We ran HSEsol on triclinic W8Sb16O47S in No. 1 and found that its magnetic moment per atom is 0.0 μ_B/atom.

We ran r2SCAN+rVV10 on TlCaBr3 in Pnma and found that its magnetic moment per atom is 0.0 μ_B/atom.

When orthorhombic YMnRuGe2 in No. 22 is calculated with HSE12, the magnetic moment per atom is 0.7 μ_B/atom.

We ran OFR2 on tetragonal ZrV3Ru4 in No. 123 and found that its magnetic moment per atom is 0.3 μ_B/atom.

When CsDyO2 in R-3m (on the lattice of RbDyO2) is calculated with HSE06, the magnetic moment per atom is 1.2 μ_B/atom.

We ran r2SCAN on orthorhombic Al2TaMo2N6 in No. 63 and found that its magnetic moment per atom is 0.0 μ_B/atom.

When NiGe6 in P21 is calculated with r2SCAN, the magnetic moment per atom is 0.0 μ_B/atom.

When hexagonal ScHf2N3 in No. 194 is calculated with r2SCAN, the magnetic moment per atom is 0.0 μ_B/atom.